Cr₄Si₇Zr₄ (I4/mmm)
functional: r²SCAN
max. atomic moment: 2.01 Bohr magnetons
saturation magnetization: 0.00 T
abs((N_↑ − N_↓)/(N_↑ + N_↓)) at EF: 0.00 %
energy advantage of parallel spin alignment over the best alternative arrangement: -121 meV per magnetic atom

AgRuY₃ (C2/m)
functional: r²SCAN
ρλ along the worst axis: 30.8 ×10⁻¹⁶ Ω m²